Simulation summary

TiMn [Pm-3m] by DFT (r2SCAN) -> reflectance at 450 nm 47 %, reflectance at 550 nm 44 %, reflectance at 633 nm 44 %, reflectance at 650 nm 44 %
CaIrPt [Imma] by DFT (r2SCAN) -> elastic modulus c11 274 GPa, elastic modulus c12 105 GPa, elastic modulus c13 146 GPa, elastic modulus c22 269 GPa, elastic modulus c23 108 GPa, elastic modulus c33 236 GPa